crystal	symmetry	system	functional	result	experiment
KSi2P3	C2/c	point defect As(Si), Wyckoff site 8f, x = 0.22, y = 0.44, z = 0.63	r2SCAN with HSE06 band edges	number of unpaired electrons in the +1 charge state 0.00; number of unpaired electrons in the 0 charge state 1	-
ZrTaGaC	P-6m2	-	r2SCAN	magnitude of the Ta quadrupole coupling constant 287 MHz; highest Ta NQR frequency 61.6 MHz; principal component of the electric field gradient at the carbon site 0.06 ×10²¹ V/m²; (V_xx − V_yy)/V_zz at the C site 0.00	-
Y3CBi	Cmmm	-	r2SCAN	density of states at the Fermi energy 0.50 per eV per atom	-
α-As2Se3	-	(010) biaxial strain, ε = +2.25%	HSE06+D3(BJ)	theoretical direct gap E_g,dir 2.252 eV	unstrained As2Se3 (phase not stated): smallest direct gap 2.2 eV (single crystal, optical absorption and photoconduction)
SrPtSn	P4/nmm	-	HISS	theoretical band gap E_g 0.0 eV	-
K2MoO4	C2/m	-	HSE06	ΔH_f -2.1 eV per atom	formation enthalpy -1499 kJ/mol (monoclinic)
BPO4	P42/m	-	HSE06	theoretical band gap E_g 8.7 eV	-
Nb2NiSe4S2	C2/m	-	r2SCAN+rVV10	average interband contribution to Im(ε) in the 800–2500 nm range 6.4	-
Bi2Cl2I3Br	P1	-	rVV10	lowest q = 0 optical phonon frequency ν_opt (minus sign if imaginary) 31.27 cm⁻¹	-
SrWF5	C2/c	-	r2SCAN+U	W spin moment magnitude (with SOC) 1.44 μB	-
C2/m MgV2O6(001) on P42/mnm SnO2(110), fit 2	-	-	r2SCAN+rVV10 with HSE06 band edges	VBO (MgV2O6 − SnO2) 0.322 eV; CBO (MgV2O6 − SnO2) 1.45 eV	-
Sc4Mn2Zn3C3	C2/c	-	r2SCAN	maximum sphere-projected spin moment 2.60 μB; min E(other magnetic orders) − min E(altermagnetic orders) -265 meV per magnetic atom	-
Na2ErPuO6	R-3	-	r2SCAN	nearest-neighbour Pu–O distance 2.00 Å; nearest-neighbour Er–O distance 2.22 Å; nearest-neighbour Na–O distance 2.35 Å	-
Sc2BiSe	R-3m	-	r2SCAN	cell volume per atom 24 Å^3/atom	-
TaWCN	P-6m2	-	PET-OMAD-S (machine-learned potential)	elastic constant C44 197.8 GPa; ν_VRH 0.245; longitudinal sound velocity v_l (polycrystalline) 6.309 km s⁻¹; v_t (polycrystal) 3.668 km s⁻¹; θ_D from elastic constants 552.4 K	-
NaNd3GeS7	P63	-	r2SCAN	maximum phonon frequency 436 cm⁻¹; highest zone-centre LO frequency 436 cm⁻¹; first moment of the normalized phonon density of states 201 cm⁻¹; Debye temperature from the first moment of the phonon density of states 385 K; largest frequency gap in the phonon band structure 57 cm⁻¹; E_ZPE 37.3 meV per atom	-
V2PdPt9	P4/mmm	-	r2SCAN	site-averaged V spin moment (incl. induced contributions) 0.86 μB	-
LaAcBiN	P4/nmm	-	r2SCAN+rVV10	E_above_hull 0.0 meV per atom; cohesion energy 5.33 eV per atom; ρ 8.43 g/cm^3; formation enthalpy with spin-orbit coupling -1.471 eV per atom	-
GdTa6Cl18	R-3	-	r2SCAN+rVV10 shifted to the HSE06 gap	theoretical energy difference ΔE (absorption onset minus band gap) 1.21 eV; direct optical absorption onset E_onset at 10 μm⁻¹ 1.87 eV; α at 589 nm (direct transitions only) 1.3 per μm; theoretical maximum power conversion efficiency of a 0.5 μm thick solar cell from direct absorption 3.4 %	-
Y2Co(SO4)2(TeO3)2	P-1	absolute temperature 300 K	r2SCAN+U	ω at 50% κ_ph accumulation (100 nm grains) 53 cm⁻¹	-
Li2SnSe3	Cc	-	r2SCAN+rVV10	incompressibility 30 GPa	-
C2H3CuO2	P2_1/m	-	r2SCAN+rVV10	oxygen 2p occupation number per atom 4.7; DOS-weighted average of E − E_VBM over occupied O 2p states -6.25 eV	-
BaB2S6	Cmce	-	r2SCAN	maximum phonon frequency 762 cm⁻¹; first moment of the normalized phonon density of states 322 cm⁻¹; Debye temperature from the first moment of the phonon density of states 619 K; largest frequency gap in the phonon band structure 108 cm⁻¹; E_ZPE 60.0 meV per atom; constant-volume specific heat capacity at 298 K 0.504 J/g·K	-
NbMo2S3Se3	P3m1	-	rev-vdW-DF2	DOS near E_F (about ±0.2 eV) 0.316 states/eV per atom	-
La2MnIr2	Immm	-	r2SCAN	density of states at the Fermi energy 0.69 per eV per atom	-
Zn11In3	Immm	-	r2SCAN	bare conduction-electron plasma energy E_p 8.70 eV; minimum unscreened plasma energy over polarizations 8.31 eV; lowest bulk plasmon energy 11.66 eV; Q_LSP (−ε′/ε″) at 633 nm 2.6; solar absorptance α_s (opaque) 10 %; daylight transmittance of a 10 nm film 14 %	-
Ba2LaAu	P4/mmm	-	PBEsol	lowest q = 0 optical phonon frequency ν_opt (minus sign if imaginary) 42.40 cm⁻¹	-
FeMo3O6	Pc	-	r2SCANh	theoretical band gap E_g 0.6 eV	-
Sr2GeSe2S2	Ama2	(010)-oriented surface, a half layer of Sr termination above S	r2SCAN+rVV10	energy of occupied surface states above the valence band maximum 0.12 eV; azimuthally averaged tensile surface stress 0.1 N/m	-
YPd9Au2	P4/mmm	-	r2SCAN	theoretical band gap E_g 0.0 eV	-
scheelite-type BaWO4	I41/a	started as I41/a	OFR2	cell volume per atom 16 Å^3/atom	-
Ru2Si/Si(111) interface, with Ba segregation	-	-	r2SCAN	areal energy density of the interface -0.04 J m⁻²	-